Calculated properties

At the DFT-PBE level, tetragonal Ba3SrAg8As8 [I4/mmm] shows a volume of the conventional unit cell of 950.5 Å³, a number of formula units Z of 2 and a volume per atom of 23.76 Å³. At the DFT-PBEsol level, cubic CaZrO3 [Pm-3m] shows a volume of the conventional unit cell (5 atoms) of 68.73 Å³ and a volume per atom of 13.75 Å³.